Simulation summary

crystal & symmetry & case & theory & result \\
\hline
Nd$_{7}$VO$_{4}$Se$_{8}$ & Pbam & - & r2SCAN & main component V$_{zz}$ of the EFG tensor at V 10.9 ×10²¹ V/m²; V quadrupolar asymmetry parameter η$_{Q}$ 0.48; V NQCC (absolute value) 13.6 MHz; highest V NQR frequency 2.85 MHz \\
KLiCrO$_{4}$ & Pna2$_{1}$ & - & r2SCAN & shortest Cr–O distance 1.62 Å; shortest Li–O distance 1.91 Å; shortest K–O distance 2.67 Å \\
Ho$_{3}$SbO$_{3}$ & C2/m & - & r2SCAN & optical permittivity ε$_{opt}$ 8.01; ionic dielectric constant 16.4; refractive index (RI) 2.83; birefringence magnitude 0.775; normal-incidence reflectance below the band gap 0.228; electronic contribution to the polarizability 21.2 Å³ per formula unit \\
Ce(OH)$_{2}$F & P2$_{1}$/m & - & r²SCAN+U & E above hull 0.0 meV per atom; volumetric mass density 4.79 g/cm^3 \\
cubic CdS(110) on top of ScVO$_{4}$(101) & - & - & r²SCAN+rVV10 & work of separation 0.52 J m-2; minimum atom–atom distance between film and substrate 2.31 Å; interface dipole 1.06 eV \\
Mg2SeTe & R-3m & - & PET-MAD-S 1.6+D3(BJ) (machine-learned potential) & Θ$_{D}$ (elastic) 340.2 K \\
YZn2AlGa & F222 & - & MACE-MPA-0 (machine-learned potential) & frequency of the highest optical mode at Γ in the computed cell 274.0 cm-1; energy of mixing ΔE$_{mix}$ (reference states: YZn$_{2}$Ga$_{2}$ and YZn$_{2}$Al$_{2}$, both in space group I4/mmm) -1.773 meV per atom \\
Ca$_{2}$CrHfO$_{6}$ & P2$_{1}$/c & - & r²SCAN+U & shortest Cr–O distance 1.90 Å; shortest Hf–O distance 2.05 Å; shortest Ca–O distance 2.35 Å \\
SrMgCr$_{2}$O$_{8}$ & P-3m1 & hole carriers & HSE06 with spin–orbit coupling & S (900 K, doping 1e+18 cm⁻³) 754 μV/K; S (900 K, doping 1e+19 cm⁻³) 556 μV/K; S (900 K, doping 1e+20 cm⁻³) 359 μV/K; S (900 K, doping 1e+21 cm⁻³) 173 μV/K \\
La$_{6}$GaTe$_{5}$ & C2/m & - & r²SCAN+rVV10 & electronic density of states N(E$_{F}$) with SO coupling 0.50 per eV per atom \\
VW$_{2}$Ru$_{9}$ & P4/mmm & - & r2SCAN & ħω_p (intraband, unscreened) 7.20 eV; unscreened plasma energy (minimum over polarisation directions) 6.81 eV; lowest plasmon frequency 10.24 eV; localised surface plasmon Q factor (−ε$_{1}$/ε$_{2}$) for 633 nm light 0.17; α$_{s}$ (opaque sample) 27 %; visible light transmittance of a 10 nm film 9 % \\
Sc4GaC2Bi & P-6m2 & - & LDA & DOS near E$_{F}$ (about ±0.2 eV) 0.382 states/eV per atom \\